Within r²SCAN, tetragonal Ca₂SrBaP₂O (space group I4mm) (+1% axial strain along [001] at fixed cross-section) is found to have a lowest optical phonon at the zone centre (negative if imaginary) of 81.44 cm⁻¹.
rhombohedral TiLu₂MgO₆ (space group R3̄) was studied in PET-OMAD-S (machine-learned potential), where its lowest optical phonon at the zone centre (negative if imaginary) equals 110.8 cm⁻¹, its mean lattice thermal conductivity at 300 K equals 2.057 W/(m K), its lattice thermal conductivity across the c axis at 300 K equals 2.049 W/(m K), its lattice thermal conductivity along the c axis at 300 K equals 2.072 W/(m K) and its mean lattice thermal conductivity at 300 K with a single isotope of each element equals 2.062 W/(m K).
Within GGA-PBEsol, rhombohedral Pd₂AuLa (space group R3m) is found to have a lowest optical phonon at the zone centre (negative if imaginary) of 33.62 cm⁻¹.
Within PET-MAD-S 1.6 (machine-learned potential), Ti2NbAu (space group P4/mmm) (on the lattice of Zr2NbAu) is found to have a lowest optical phonon at the zone centre (negative if imaginary) of 71.91 cm⁻¹.